With r²SCAN+rVV10, we obtain for CsRb2CaCl5 (Immm) a hole mass (along b) of 0.92 m_e and a hole mass (along a) of 43 m_e.

Calculations on La2O2(SeO4) (C2/c) with DFT (r2SCAN) yield a hole mass (along b) of 2.0 m_e, a hole mass (along c) of 3.1 m_e and a hole mass (normal to the bc plane) of 41 m_e.

With r²SCAN+rVV10, we obtain for Rb7K5O6 (Amm2) a hole mass (along c) of 5.4 m_e, a hole mass (along b) of 5.5 m_e and a hole mass (along a) of 15 m_e.

With r²SCAN+U, we obtain for Mn2SiO5 (Pnnm) a hole mass (along c) of 2.1 m_e, a hole mass (along b) of 2.5 m_e and a hole mass (along a) of 3.7 m_e.

Calculations on C12H12N2OS (P21) with r²SCAN+rVV10 yield a hole mass (at 2° from a) of 21 m_e.

Calculations on C22H24N4O4Zn (P-1) with r²SCAN+rVV10 yield a hole mass (along [110]) of 3.3 m_e and a hole mass (at 21° from [1−11]) of 10 m_e.

Calculations on KMn(PO4)2 (P-1) with r²SCAN+U yield a hole mass (at 2° from [11−1]) of 1.4 m_e, a hole mass (at 27° from the normal to the bc plane) of 7.6 m_e and a hole mass (at 24° from [011]) of 15 m_e.

With r²SCAN+rVV10, we obtain for C13H13N5O (P-1) a hole mass (at 26° from a) of 5.4 m_e, a hole mass (at 22° from b) of 7.8 m_e and a hole mass (at 21° from [1−11]) of 18 m_e.

With DFT (r2SCAN), we obtain for Zn2P4O12·8H2O (P-1) a hole mass (at 5° from [111]) of 5.1 m_e and a hole mass (at 7° from [10−1]) of 21 m_e.

With r²SCAN+U+rVV10, we obtain for TlBaFe2Br8 (P1) a hole mass (at 2° from a) of 11 m_e.

With DFT (r2SCAN), we obtain for CaPuV2O8 (I-4m2) a hole mass (in the ab plane) of 11 m_e and a hole mass (along c) of 17 m_e.

Calculations on HfS2 (R-3m) with r²SCAN+rVV10 yield a hole mass (in the ab plane) of 2.4 m_e and a hole mass (along c) of 0.37 m_e.

With DFT (r2SCAN), we obtain for Na3Ca2AmO6 (C2/m) a hole mass (along b) of 6.2 m_e, a hole mass (at 8° from a) of 10 m_e and a hole mass (at 8° from the normal to the ab plane) of 33 m_e.

With r²SCAN+rVV10, we obtain for CsLuZnSe3 (Cmcm) a hole mass (along a) of 0.25 m_e, a hole mass (along c) of 1.6 m_e and a hole mass (along b) of 4.8 m_e.

Calculations on C10H10Br2Cl4CuN2 (C2/c) with r²SCAN+rVV10 yield a hole mass (at 3° from a) of 15 m_e and a hole mass (along b) of 40 m_e.

With r²SCAN+rVV10, we obtain for Rb3Sc3USe8 (R-3m) a hole mass (in the ab plane) of 0.79 m_e and a hole mass (along c) of 21 m_e.